HfGa2Cl6 (No. 162) was studied in HSE, where its calculated band gap equals 3.8 eV.
Within r²SCAN+SOC, Cu2Ag (I4/mmm) is found to have a calculated band gap of 0.0 eV.
inverse spinel SnZn2O4 (No. 74) was studied in HSE, where its calculated band gap equals 2.8 eV.
Within r²SCAN+rVV10, ErCsTe2 (No. 194) (remark: 4f levels left out) is found to have a calculated band gap of 1.6 eV.